DFT results

* calcite-type zinc carbonate, O self-interstitial: r2SCAN with HSE06 band edges number of unpaired electrons (q = +1) 1, number of unpaired electrons (q = 0) 0.00, number of unpaired electrons (q = -1) 1, number of unpaired electrons (q = -2) 0.00
* Hf₃TiO₈ in I-42m, Ni-on-Hf substitution, crystallographic site 4d, (x, y, z) = (0, 0.5, 0.25): r2SCAN with HSE06 band edges number of unpaired electrons (q = +3) 3, number of unpaired electrons (q = 0) 0.00, number of unpaired electrons (q = -1) 3, number of unpaired electrons (q = -2) 2, number of unpaired electrons (q = -3) 3
* β-Mg2P2O7 in C2/m, Sc on Mg's site: r2SCAN with HSE06 band edges number of unpaired electrons (q = +1) 0.00, number of unpaired electrons (q = 0) 1
* Na₃SbO₃ in I-43m, Mg-on-Na substitution: r2SCAN with HSE06 band edges (remark: further charges may be stable) number of unpaired electrons (q = +1) 0.00, number of unpaired electrons (q = 0) 1
* CdZnTe2 in Cm, Te on Zn's site, site 2a at 0.75 0 0.42: r2SCAN+rVV10 with HSE06 band edges number of unpaired electrons (q = +2) 0.00, number of unpaired electrons (q = +1) 1, number of unpaired electrons (q = 0) 0.00, number of unpaired electrons (q = -1) 1, number of unpaired electrons (q = -2) 0.00
* CuInGeSe₄ in I-4, Ge-on-In antisite: r2SCAN+rVV10 with HSE06 band edges number of unpaired electrons (q = +1) 0.00, number of unpaired electrons (q = 0) 1, number of unpaired electrons (q = -1) 0.00
* uranyl chloride in Pnma, Cl-on-O antisite, Wyckoff site 4c, atomic coordinates 0.3, 0.25, 0.94: r2SCAN with HSE06 band edges number of unpaired electrons (q = +1) 0.00, number of unpaired electrons (q = 0) 1, number of unpaired electrons (q = -1) 0.00
* SrGaTaO₅ in C2/c, Si-on-Ga substitution: r2SCAN with HSE06 band edges (remark: further charges may be stable) number of unpaired electrons (q = +1) 0.00, number of unpaired electrons (q = 0) 1